Compound	Symmetry	Theory	Result
SmSbTe	P4/nmm, No. 129	PET-OMat-S (machine-learned potential)	cell volume 176.5 Å³; number of formula units Z 2
Pa2O2Se2S	R-3m, No. 166	r2SCAN+rVV10	cell volume (hexagonal axes) 415.2 Å³; number of formula units Z 3
GaSeF	C2/m, No. 12	HSE06+D3(BJ)	cell volume 224.6 Å³; number of atoms in the cell 12; volume per atom 18.71 Å³
Pb3CdTe4	Pmmm	r²SCAN	cell volume 265.5 Å³; number of atoms in the cell 8; volume per atom 33.18 Å³
AgCN	P6mm	r2SCAN+D3(BJ)	cell volume 50.14 Å³; number of formula units Z 1; volume per atom 16.71 Å³
VCoOF6	P1, No. 1	r2SCAN+rVV10	cell volume 462.6 Å³; number of atoms in the cell 36; volume per atom 12.85 Å³
Li2Ge2Te3	C2/m, No. 12	HSE06	cell volume 405.4 Å³; number of atoms in the cell 14; volume per atom 28.96 Å³
Ag2K2GeS4	Fddd, No. 70	r²SCAN	cell volume 1798 Å³; number of atoms in the cell 72
Hg3(AsO4)I	Pc	r²SCAN	cell volume (Z = 2) 325.1 Å³
zinc-blende SnC	F-43m	PET-MAD-S 1.6 (machine-learned potential)	cell volume 128.8 Å³; number of formula units Z 4
B1 PbS	-	revTPSS	cell volume (Z = 4) 210.1 Å³
Li3H2At	I4/mmm, No. 139	r2SCAN+D3(BJ)	cell volume 177.5 Å³; number of formula units Z 2
Be3Hg2ZnS6	P3m1	HSE06	cell volume 224.6 Å³; number of formula units Z 1; volume per atom 18.72 Å³
HfCa6Se6S2	I4/mmm, No. 139	PBEsol	cell volume (Z = 2) 769.7 Å³
Pd9Gd2Ge3	C2/c, No. 15	PBE+U	cell volume 958.7 Å³; number of formula units Z 4
NbHf2C3	P-3m1, No. 164	r²SCAN	cell volume 72.21 Å³; number of atoms in the cell 6; volume per atom 12.04 Å³